Cl6LiRu (space group P-1)
functional: optPBE-vdW
total spin moment: 0.00 μB/formula unit